{"compound": "Si1 Sn3 Zr5", "space_group": "P63/mcm", "system": "As-on-Si substitution (As_Si), 1 in 4", "method": "DFT-HSE06", "density of states within about 0.4 eV of the Fermi level [states/eV per atom]": 0.433}
{"compound": "Mg2 S6 Sc1 W1", "space_group": "R3", "method": "HISS", "remark": "doubtful: the run may have ended in a false, metastable or unconverged electronic or spin state", "density of states within about 0.4 eV of the Fermi level [states/eV per atom]": 0.336}
{"compound": "Fe2Ga2Si", "space_group": "C2/m", "method": "PBEsol+SOC", "density of states within about 0.4 eV of the Fermi level [states/eV per atom]": 0.976}
{"compound": "Nb1 Se5 Te3 W3", "space_group": "P3m1", "method": "r²SCAN+SOC", "density of states within about 0.4 eV of the Fermi level [states/eV per atom]": 0.251}
{"compound": "Ag2 Co5 Cu1", "space_group": "P3m1", "system": "Au-on-Ag substitution (Au_Ag) (next to 6 Ag and 6 Co), 12.5% Au", "method": "DFT-r2SCAN", "density of states within about 0.4 eV of the Fermi level [states/eV per atom]": 0.647, "spin polarisation near the Fermi level [%]": -56.28, "net spin moment of the cell [μB]": 36.08, "largest spin moment on one atom [μB]": 1.972}
{"compound": "Au2NiGa", "space_group": "I4/mmm", "method": "DFT-PBEsol", "density of states within about 0.4 eV of the Fermi level [states/eV per atom]": 0.512, "shear modulus (Hill average) [GPa]": 24.46, "Young's modulus (Hill average) [GPa]": 70.00, "elastic constant C11 [GPa]": 221.5, "elastic constant C12 [GPa]": 123.9, "elastic constant C13 [GPa]": 165.7}
{"compound": "LiZrCoSi", "space_group": "P-43m", "method": "optB86b-vdW", "density of states within about 0.4 eV of the Fermi level [states/eV per atom]": 0.425, "spin polarisation near the Fermi level [%]": -22.36, "largest spin moment on one atom [μB]": 0.946}
{"compound": "C2 Hf3 N4 V3", "space_group": "P3m1", "system": "on the lattice of Ti3V3C2N4", "method": "DFT-HSE06", "density of states within about 0.4 eV of the Fermi level [states/eV per atom]": 0.292}